Calculated properties

CoPSb in P2<sub>1</sub>/c, n-type carriers
functional: r2SCAN+SOC
remark: The undoped crystal's own electrons and holes change the coefficient by 10 μV/K or more up to 10¹⁸ per cm³ at 300 K, up to 10²⁰ at 600 K and up to 10²⁰ at 900 K, and the second set's often at heavier doping and lower temperature too. Those values, of which some even have their sign reversed, hang on the gap, and on giving electrons and holes the same relaxation time. r2SCAN usually makes a gap too narrow. HSE06 gives these bands a gap of 0.28 eV
highest power factor over relaxation time (with a coefficient of at least 100 microvolt per K, 300 K): 24 ×10¹⁰ W/(m K² s)